DFT results

Task: estimate the Boltzmann equation in r²SCAN result for Dy2TeSe2 (Immm).
Answer: share of the lattice thermal conductivity that is tunnelling between modes at 300 K by the Boltzmann equation in r2SCAN 1.89 %, ratio of the best direction's lattice thermal conductivity to the worst's at 300 K by the Boltzmann equation in r2SCAN 1.80, lattice thermal conductivity in its worst direction at 300 K by the Boltzmann equation in r2SCAN 2.42 W/(m K), mean width of the phonons, as a share of their frequency, in r2SCAN at 300 K 2.2 % and mean lattice thermal conductivity at 300 K by the Boltzmann equation in r2SCAN 3.65 W/(m K)

Q: What does r²SCAN with HSE06 band edges give for a beryllium-for-boron substitution in BaHf(BO3)2 (R-3c) (remark: further charges may be stable)?
A: The zero phonon line (electron capture at charge 0) is 5.24 eV, the relaxation energy (electron capture at charge 0) is 1.48 eV, the mean phonon energy (electron capture at charge 0) is 64 meV, the lower bound on the Huang Rhys factor (electron capture at charge 0) is 23.0, the classical barrier to nonradiative capture (electron capture at charge 0) is 2.39 eV and the emission peak if radiative (electron capture at charge 0) is 3.76 eV.